DFT results

triclinic La2O2(O2) (space group P-1) by DFT-r2SCAN → clamped-ion dielectric permittivity ε(∞) 3.64
trigonal GeSiAsP (space group P3m1) by r2SCAN and r2SCAN+rVV10 → clamped-ion dielectric permittivity ε(∞) 9.88, ionic dielectric constant 0.66, RI 3.14, Δn 0.545, normal-incidence reflectance below the band gap 0.268, electronic polarizability 16.0 Å³ per formula unit
cubic Sr2FeAsO6 (space group Fm-3m) by r2SCAN+U and HSE06 → clamped-ion dielectric permittivity ε(∞) 4.53, ionic dielectric constant 23.9, RI 2.13, Δn 0.000, normal-incidence reflectance below the band gap 0.130, electronic polarizability 14.7 Å³ per formula unit
rhombohedral RbGdS2 (space group R-3m) by DFT-HSE06 → clamped-ion dielectric permittivity ε(∞) 4.39, RI 2.09, Δn 0.208, normal-incidence reflectance below the band gap 0.125, electronic polarizability 14.0 Å³ per formula unit
rhombohedral Ca3SeF3 (space group R-3) by DFT-r2SCAN → clamped-ion dielectric permittivity ε(∞) 4.47, ionic dielectric constant 6.35, RI 2.11, Δn 0.115, normal-incidence reflectance below the band gap 0.128, electronic polarizability 17.2 Å³ per formula unit
orthorhombic Al5As3Se3 (space group Pmm2) by DFT-HSE06 → clamped-ion dielectric permittivity ε(∞) 6.56, RI 2.56, Δn 0.028, normal-incidence reflectance below the band gap 0.192, electronic polarizability 41.1 Å³ per formula unit
rhombohedral CsNdS2 (space group R-3m) by r2SCAN and r2SCAN+rVV10 → clamped-ion dielectric permittivity ε(∞) 4.66, ionic dielectric constant 7.72, RI 2.16, Δn 0.177, normal-incidence reflectance below the band gap 0.135, electronic polarizability 16.2 Å³ per formula unit
orthorhombic NaGe2N3 (space group Cmc21) by DFT-r2SCAN → clamped-ion dielectric permittivity ε(∞) 4.67, ionic dielectric constant 4.41, RI 2.16, Δn 0.088, normal-incidence reflectance below the band gap 0.135, electronic polarizability 9.60 Å³ per formula unit
smithsonite (zinc carbonate) by DFT-HSE06 → clamped-ion dielectric permittivity ε(∞) 3.10, RI 1.76, Δn 0.212, normal-incidence reflectance below the band gap 0.076, electronic polarizability 4.59 Å³ per formula unit; vs lab value: refractive index = 1.7, size of the birefringence = 0.225 (smithsonite, at 589 nm, uniaxial negative)
orthorhombic Ba4RhSbO8 (space group Cmmm) by DFT-r2SCAN → clamped-ion dielectric permittivity ε(∞) 4.64, ionic dielectric constant 10.1, RI 2.15, Δn 0.027, normal-incidence reflectance below the band gap 0.134, electronic polarizability 28.9 Å³ per formula unit
cubic calcium nitride fluoride (space group Fd-3m) by DFT-HSE06 → clamped-ion dielectric permittivity ε(∞) 3.77, RI 1.94, Δn 0.000, normal-incidence reflectance below the band gap 0.102, electronic polarizability 7.01 Å³ per formula unit
orthorhombic rubidium tetrachlorozincate (space group Pnma) by DFT-HSE06 → clamped-ion dielectric permittivity ε(∞) 2.51, RI 1.59, Δn 0.022, normal-incidence reflectance below the band gap 0.051, electronic polarizability 16.4 Å³ per formula unit